r2SCAN+U predicts that NiCoTe2O6 (C2, monoclinic) (T/K = 300) has a median speed (heat carriers along the worst direction) of 1.5 km/s and a median lifetime (heat carriers along the worst direction) of 9.4 ps.
r2SCAN shifted to the HSE06 gap predicts that MnCaSrS3 (Pnma, orthorhombic) has an onset of direct absorption at 1 per μm of 3.38 eV, a calculated onset above band gap of 0.30 eV, an onset of direct absorption at 10 per μm of 3.76 eV, a direct absorption at 589 nm of 0.00 per μm and an efficiency of an ideal solar cell 0.5 μm thick by direct absorption of 1.7 %.
r²SCAN predicts that InAg2BaGe (Imm2, orthorhombic) has a nearest neighbours (Ag–Ge) of 2.67 Å, a nearest neighbours (In–Ge) of 2.79 Å and a nearest neighbours (Ba–Ge) of 3.50 Å.
r2SCAN+U predicts that Sr2CdNpO6 (P21/c) has a net magnetic moment of 0.00 μB per atom.